Within PBE+U, Mn3NF12 [Im-3m] is found to have a conventional cell volume (Z = 2) of 446.7 Å³ and a volume per atom of 13.96 Å³. In4GaP2As3 [C2] was studied in DFT-r2SCAN, where its conventional cell volume equals 522.0 Å³ and its number of formula units Z equals 2. clausthalite (PbSe) was studied in DFT-PBEsol, where its conventional cell volume (Z = 4) equals 226.9 Å³. Within r2SCAN+rVV10, Eu2SnF6 [I4/mmm] is found to have a conventional cell volume (18 atoms) of 290.0 Å³ and a volume per atom of 16.11 Å³. Within MACE-MPA-0 (machine-learned potential), Mo4SiGe [Pmc21] is found to have a conventional cell volume of 177.2 Å³ and a number of formula units Z of 2. Within DFT-r2SCAN, hexagonal MnFeP is found to have a conventional cell volume (Z = 3) of 103.4 Å³ and a volume per atom of 11.49 Å³. RuPdNi2Ge2 [P4mm] was studied in DFT (LDA), where its conventional cell volume (6 atoms) equals 76.53 Å³. Within r2SCAN+rVV10, LiNiScS3 [P6322] is found to have a conventional cell volume of 197.3 Å³ and a number of formula units Z of 2. Pd4Zn [R-3m] was studied in DFT-r2SCAN, where its conventional cell volume (hexagonal axes, 15 atoms) equals 219.6 Å³. Within r2SCAN+rVV10, AlNOF4 [P21] is found to have a conventional cell volume (Z = 2) of 155.3 Å³. Within DFT-r2SCAN, Y2PtSn [Pmn21] is found to have a conventional cell volume of 200.3 Å³ and a number of formula units Z of 2. Within r2SCAN+rVV10, beta-KTe is found to have a conventional cell volume (8 atoms) of 324.9 Å³.